First-principles data

r2SCAN+rVV10 predicts that C16H14N4OS [P-1] has a m*_DOS (electrons) of 9.9 m_0, a conduction band effective density of states Nc at 300 K of 7.8e+20 cm⁻³, an energy distance from the lowest conduction band to the next of 0.21 eV, an effective mass (holes) of 7.3 m_0, a hole density-of-states effective mass of 8.5 m_0 and a VB effective density of states at 300 K of 6.3e+20 cm⁻³.

r2SCAN+rVV10 gives K4CeY3Te8 [R-3m] a m*_DOS (electrons) of 2.0 m_0, a conduction band effective density of states Nc at 300 K of 7.3e+19 cm⁻³, an energy of the next same-spin conduction band above the lowest conduction band of 0.00 eV, a spin splitting between the conduction band edges of 0.04 eV, a hole density-of-states effective mass of 16 m_0 and a VB effective density of states at 300 K of 1.6e+21 cm⁻³.

r2SCAN+rVV10 predicts that C22H28CoN2O10 [P-1] has a m*_DOS (electrons) of 8.0 m_0, a conduction band effective density of states Nc at 300 K of 5.7e+20 cm⁻³, an energy of the next same-spin conduction band above the lowest conduction band of 0.21 eV, a spin splitting between the conduction band edges of 0.00 eV, an effective mass (holes) of 37 m_0 and a hole density-of-states effective mass of 8.3 m_0.

r2SCAN+U gives CrSn(PO4)2 [P21/m] a m*_DOS (electrons) of 0.66 m_0, a conduction band effective density of states Nc at 300 K of 1.3e+19 cm⁻³, an energy of the next same-spin conduction band above the lowest conduction band of 0.88 eV, a hole density-of-states effective mass of 34 m_0, a VB effective density of states at 300 K of 5e+21 cm⁻³ and a separation of the two highest valence bands in the VBM spin channel of 0.01 eV.

r2SCAN+rVV10 predicts that C15H14O5S [P-1] has a m*_DOS (electrons) of 13 m_0, a conduction band effective density of states Nc at 300 K of 1.2e+21 cm⁻³, an energy distance from the lowest conduction band to the next of 0.16 eV, an effective mass (holes) of 38 m_0, a hole density-of-states effective mass of 11 m_0 and a VB effective density of states at 300 K of 9e+20 cm⁻³.

r²SCAN gives BaZnAsH [P3m1] a m*_DOS (electrons) of 0.32 m_0, a conduction band effective density of states Nc at 300 K of 4.6e+18 cm⁻³, an energy distance from the lowest conduction band to the next of 2.14 eV, an effective mass (holes) of 0.70 m_0, a hole density-of-states effective mass of 1.4 m_0 and a VB effective density of states at 300 K of 4e+19 cm⁻³.

r²SCAN predicts that Ba3DyRu2O9 [P63/mmc] has a m*_DOS (electrons) of 14 m_0, a conduction band effective density of states Nc at 300 K of 1.3e+21 cm⁻³, an energy of the next same-spin conduction band above the lowest conduction band of 0.00 eV, an effective mass (holes) of 4.6 m_0, a hole density-of-states effective mass of 6.2 m_0 and a VB effective density of states at 300 K of 3.9e+20 cm⁻³.

r²SCAN gives AcFeN2 [P3121] a m*_DOS (electrons) of 2.3 m_0, a conduction band effective density of states Nc at 300 K of 8.7e+19 cm⁻³, an energy of the next same-spin conduction band above the lowest conduction band of 0.00 eV, an effective mass (holes) of 5.9 m_0, a hole density-of-states effective mass of 15 m_0 and a VB effective density of states at 300 K of 1.5e+21 cm⁻³.

r2SCAN+rVV10 gives RbPaSe2Cl [P21/m] a m*_DOS (electrons) of 9.2 m_0, a conduction band effective density of states Nc at 300 K of 7e+20 cm⁻³, an energy of the next same-spin conduction band above the lowest conduction band of 0.05 eV, a hole density-of-states effective mass of 22 m_0, a VB effective density of states at 300 K of 2.6e+21 cm⁻³ and a separation of the two highest valence bands in the VBM spin channel of 0.07 eV.

r2SCAN+rVV10 predicts that C18H30O24Zn3 [C2] has a m*_DOS (electrons) of 9.8 m_0, a conduction band effective density of states Nc at 300 K of 7.8e+20 cm⁻³, an energy distance from the lowest conduction band to the next of 0.24 eV, an effective mass (holes) of 22 m_0, a hole density-of-states effective mass of 16 m_0 and a VB effective density of states at 300 K of 1.5e+21 cm⁻³.

r2SCAN+rVV10 predicts that LaPrH2Cl4 [P-6m2] has a m*_DOS (electrons) of 6.6 m_0, a conduction band effective density of states Nc at 300 K of 4.3e+20 cm⁻³, an energy distance from the lowest conduction band to the next of 0.11 eV, an effective mass (holes) of 5.7 m_0, a hole density-of-states effective mass of 5.8 m_0 and a VB effective density of states at 300 K of 3.5e+20 cm⁻³.

r²SCAN gives Ca2CuUS5 [Cmc21] a m*_DOS (electrons) of 6.7 m_0, a conduction band effective density of states Nc at 300 K of 4.4e+20 cm⁻³, an energy of the next same-spin conduction band above the lowest conduction band of 0.00 eV, an effective mass (holes) of 1.7 m_0, a hole density-of-states effective mass of 2.3 m_0 and a VB effective density of states at 300 K of 8.6e+19 cm⁻³.

r2SCAN+rVV10 gives K3TlNp2Se6 [C2/m] a m*_DOS (electrons) of 12 m_0, a conduction band effective density of states Nc at 300 K of 1.1e+21 cm⁻³, an energy of the next same-spin conduction band above the lowest conduction band of 0.02 eV, an effective mass (holes) of 2.3 m_0, a hole density-of-states effective mass of 2.7 m_0 and a VB effective density of states at 300 K of 1.1e+20 cm⁻³.

r2SCAN+U gives CaMn3(P2O7)2 [P21/c] a m*_DOS (electrons) of 0.32 m_0, a conduction band effective density of states Nc at 300 K of 4.5e+18 cm⁻³, an energy of the next same-spin conduction band above the lowest conduction band of 0.79 eV, a spin splitting between the conduction band edges of 0.19 eV, an effective mass (holes) of 20 m_0 and a hole density-of-states effective mass of 11 m_0.

r²SCAN gives Na2Li2PdO4 [C2/m] a m*_DOS (electrons) of 3.8 m_0, a conduction band effective density of states Nc at 300 K of 1.9e+20 cm⁻³, an energy distance from the lowest conduction band to the next of 0.91 eV, an effective mass (holes) of 2.6 m_0, a hole density-of-states effective mass of 4.6 m_0 and a VB effective density of states at 300 K of 2.4e+20 cm⁻³.

r2SCAN+U predicts that Cs2Co3F8 [C2/m] has a m*_DOS (electrons) of 18 m_0, a conduction band effective density of states Nc at 300 K of 1.9e+21 cm⁻³, an energy of the next same-spin conduction band above the lowest conduction band of 0.00 eV, a spin splitting between the conduction band edges of 0.20 eV, an effective mass (holes) of 8.8 m_0 and a hole density-of-states effective mass of 4.6 m_0.

r²SCAN predicts that Li4DyEr3S8 [R-3m] has a m*_DOS (electrons) of 1.1 m_0, a conduction band effective density of states Nc at 300 K of 2.8e+19 cm⁻³, an energy distance from the lowest conduction band to the next of 0.00 eV, an effective mass (holes) of 0.96 m_0, a hole density-of-states effective mass of 2.8 m_0 and a VB effective density of states at 300 K of 1.2e+20 cm⁻³.

r²SCAN predicts that RbNa2BO3 [Pmmn] has a m*_DOS (electrons) of 0.47 m_0, a conduction band effective density of states Nc at 300 K of 8.1e+18 cm⁻³, an energy distance from the lowest conduction band to the next of 2.59 eV, an effective mass (holes) of 2.8 m_0, a hole density-of-states effective mass of 3.5 m_0 and a VB effective density of states at 300 K of 1.6e+20 cm⁻³.

r2SCAN+rVV10 predicts that Tl3AlCl6 [Cmc21] has a m*_DOS (electrons) of 0.98 m_0, a conduction band effective density of states Nc at 300 K of 2.4e+19 cm⁻³, an energy distance from the lowest conduction band to the next of 0.30 eV, an effective mass (holes) of 9.8 m_0, a hole density-of-states effective mass of 14 m_0 and a VB effective density of states at 300 K of 1.3e+21 cm⁻³.

r2SCAN+rVV10 gives Na2BiGaBr6 [R3] a m*_DOS (electrons) of 3.8 m_0, a conduction band effective density of states Nc at 300 K of 1.8e+20 cm⁻³, an energy distance from the lowest conduction band to the next of 0.00 eV, an effective mass (holes) of 0.62 m_0, a hole density-of-states effective mass of 0.59 m_0 and a VB effective density of states at 300 K of 1.1e+19 cm⁻³.

r²SCAN predicts that BaRuTeO6 [P312] has a m*_DOS (electrons) of 27 m_0, a conduction band effective density of states Nc at 300 K of 3.6e+21 cm⁻³, an energy of the next same-spin conduction band above the lowest conduction band of 0.00 eV, an effective mass (holes) of 2.6 m_0, a hole density-of-states effective mass of 5.1 m_0 and a VB effective density of states at 300 K of 2.9e+20 cm⁻³.

r2SCAN+rVV10 predicts that C10H14CuO4 [P21/c] has a m*_DOS (electrons) of 10 m_0, a conduction band effective density of states Nc at 300 K of 8.3e+20 cm⁻³, an energy of the next same-spin conduction band above the lowest conduction band of 0.00 eV, a spin splitting between the conduction band edges of 1.13 eV, an effective mass (holes) of 21 m_0 and a hole density-of-states effective mass of 11 m_0.

r²SCAN predicts that AgPd2F5 [C2/m] has a m*_DOS (electrons) of 13 m_0, a conduction band effective density of states Nc at 300 K of 1.2e+21 cm⁻³, an energy of the next same-spin conduction band above the lowest conduction band of 0.07 eV, an effective mass (holes) of 1.3 m_0, a hole density-of-states effective mass of 6.0 m_0 and a VB effective density of states at 300 K of 3.7e+20 cm⁻³.

r²SCAN predicts that CaHgF6 [R-3] has a m*_DOS (electrons) of 6.6 m_0, a conduction band effective density of states Nc at 300 K of 4.2e+20 cm⁻³, an energy of the next same-spin conduction band above the lowest conduction band of 0.00 eV, a spin splitting between the conduction band edges of 4.58 eV, an effective mass (holes) of 10 m_0 and a hole density-of-states effective mass of 13 m_0.

r2SCAN+rVV10 gives MgHg2CdSe4 [I-42m] a m*_DOS (electrons) of 0.078 m_0, a conduction band effective density of states Nc at 300 K of 5.5e+17 cm⁻³, an energy distance from the lowest conduction band to the next of 2.80 eV, an effective mass (holes) of 0.77 m_0, a hole density-of-states effective mass of 1.5 m_0 and a VB effective density of states at 300 K of 4.7e+19 cm⁻³.

r2SCAN+rVV10 gives HgB2F6 [C2/c] a m*_DOS (electrons) of 1.5 m_0, a conduction band effective density of states Nc at 300 K of 4.4e+19 cm⁻³, an energy distance from the lowest conduction band to the next of 1.06 eV, an effective mass (holes) of 8.4 m_0, a hole density-of-states effective mass of 7.2 m_0 and a VB effective density of states at 300 K of 4.9e+20 cm⁻³.

r2SCAN+U+rVV10 gives CoH10As4O16 [P-1] a m*_DOS (electrons) of 0.50 m_0, a conduction band effective density of states Nc at 300 K of 8.8e+18 cm⁻³, an energy of the next same-spin conduction band above the lowest conduction band of 0.46 eV, a hole density-of-states effective mass of 19 m_0, a VB effective density of states at 300 K of 2.1e+21 cm⁻³ and a separation of the two highest valence bands in the VBM spin channel of 0.15 eV.

r²SCAN predicts that β-ytterbium disilicate has a m*_DOS (electrons) of 37 m_0, a conduction band effective density of states Nc at 300 K of 5.7e+21 cm⁻³, an energy of the next same-spin conduction band above the lowest conduction band of 0.00 eV, an effective mass (holes) of 28 m_0, a hole density-of-states effective mass of 24 m_0 and a VB effective density of states at 300 K of 2.9e+21 cm⁻³.

r2SCAN+rVV10 predicts that RbTlSe2 [I4/mcm] has a m*_DOS (electrons) of 0.68 m_0, a conduction band effective density of states Nc at 300 K of 1.4e+19 cm⁻³, an energy distance from the lowest conduction band to the next of 0.98 eV, an effective mass (holes) of 1.3 m_0, a hole density-of-states effective mass of 3.2 m_0 and a VB effective density of states at 300 K of 1.4e+20 cm⁻³.

r²SCAN gives sanguite (potassium copper trichloride) a m*_DOS (electrons) of 18 m_0, a conduction band effective density of states Nc at 300 K of 1.9e+21 cm⁻³, an energy of the next same-spin conduction band above the lowest conduction band of 0.00 eV, an effective mass (holes) of 9.4 m_0, a hole density-of-states effective mass of 13 m_0 and a VB effective density of states at 300 K of 1.1e+21 cm⁻³.

r2SCAN+rVV10 predicts that Rb3TlTh2S6 [C2/m] has a m*_DOS (electrons) of 1.6 m_0, a conduction band effective density of states Nc at 300 K of 5.2e+19 cm⁻³, an energy distance from the lowest conduction band to the next of 0.33 eV, an effective mass (holes) of 1.4 m_0, a hole density-of-states effective mass of 1.6 m_0 and a VB effective density of states at 300 K of 5e+19 cm⁻³.

r²SCAN predicts that lithium hexathiohypodiphosphate [P-3m1] has a m*_DOS (electrons) of 1.5 m_0, a conduction band effective density of states Nc at 300 K of 4.7e+19 cm⁻³, an energy distance from the lowest conduction band to the next of 0.01 eV, an effective mass (holes) of 0.81 m_0, a hole density-of-states effective mass of 1.3 m_0 and a VB effective density of states at 300 K of 3.6e+19 cm⁻³.